First-principles data

Cs2RbNa3As2 (R-3m) by HSE → cell volume (hexagonal axes) 970.0 Å³, number of formula units Z 3
indium vanadium oxide (InVO₄) (#141) by r²SCAN → cell volume (24 atoms) 293.3 Å³
lithium sulfide (LiS) (#194) by GGA-PBE → cell volume 132.0 Å³, number of atoms in the cell 8
HfZr7C4P (R3m) by MS-PBEl → cell volume (hexagonal axes, Z = 3) 672.2 Å³, volume per atom 17.24 Å³
RbNaMg2Sb2 (P4mm) by SG4 → cell volume 187.4 Å³, number of formula units Z 1
B2 AlCo (#221) by r²SCAN → cell volume (Z = 1) 22.64 Å³
Na2CO3 (P63/mcm) by PET-MAD-S 1.6 (machine-learned potential) → cell volume (12 atoms) 128.3 Å³
TaPBr (#187) by DFT-LDA → cell volume 112.0 Å³, number of atoms in the cell 6
BaSrCrNbO6 (F-43m) by r²SCAN-L (remark: not the ground state) → cell volume 508.7 Å³, number of formula units Z 4, volume per atom 12.72 Å³
SrNiCu₄ intermetallic (#187) by r²SCAN → cell volume (Z = 1) 91.51 Å³
CoAu₅In₂ intermetallic (#25) by GGA-PBEsol → cell volume (8 atoms) 136.5 Å³
B₂NAs (#115) by r²SCAN → cell volume 38.28 Å³, number of atoms in the cell 4